First-principles data

AlB₃N₄ (space group P4̄3m, no. 215) (under uniaxial strain of -3% in the [111] direction) was studied in PET-OMAD-S (machine-learned potential), where its mean lattice thermal conductivity at 300 K equals 151.0 W/(m K), its lattice thermal conductivity across the c axis at 300 K equals 145.8 W/(m K), its lattice thermal conductivity along the c axis at 300 K equals 161.6 W/(m K) and its mean lattice thermal conductivity at 300 K with a single isotope of each element equals 159.5 W/(m K).

amorphous 90SiO₂–10ZnO (mol%) was studied in r2SCAN+rVV10 (remark: a learned potential made the glass), where its density equals 2.373 g/cm³, its Young's modulus equals 55.793 GPa, its mean coordination of the cations equals 3.932, its mean bond length equals 1.645 Å and its formation energy equals -2.859 eV/atom.

Within r2SCAN, Sc₂Fe₃Al (space group P6₃/mmc, no. 194) is found to have a shear modulus of 67.3 GPa, a Young's modulus of 166 GPa, a Poisson ratio of 0.23, a density of 5.15 g/cm³, a hydrostatic bulk modulus of 103 GPa and a universal anisotropy index of 0.09.

Ba₂SeH₂ (space group I4/mmm, no. 139) was studied in AM05, where its hole mass (harmonic mean over directions) equals 1.634 m_e, its shear modulus (Hill average) equals 16.72 GPa, its Young's modulus (Hill average) equals 43.29 GPa, its elastic constant C11 equals 76.80 GPa and its elastic constant C12 equals 12.05 GPa.

Within HSE06, Ca on Hf's site next to F on O's site in monoclinic HfO2 (space group P21/c) (remark: the host may rearrange around Ca_Hf–F_O(+1)) is found to have a net spin moment (charge +1) of 0 μB.

Within r2SCAN, NaBaZrF7 (space group Pnma) (at 300 K) is found to have a lattice thermal conductivity of 1.3 W/(m K), an isotopically pure lattice thermal conductivity of 1.3 W/(m K), a lattice thermal conductivity in 100 nm grains of 1.2 W/(m K), a lattice thermal diffusivity of 0.50 mm²/s, an isochoric heat capacity of 2.57 MJ/(m³ K) and a heat capacity weighted anharmonic linewidth percent of frequency of 5.9.

Li₂HOCl (space group P4mm, no. 99) was studied in rVV10, where its lowest optical phonon at the zone centre (negative if imaginary) equals 185.5 cm⁻¹.

Within r2SCAN+U, NiPdTeO₆ (space group P4₂nm, no. 102) is found to have an electrons per atom (filled shells, Te 5p) of 1.3, a band centre from the valence band top (filled shells, Te 5p) of -6.09 eV, an electrons per atom (filled shells, O 2p) of 5.0 and a band centre from the valence band top (filled shells, O 2p) of -3.34 eV.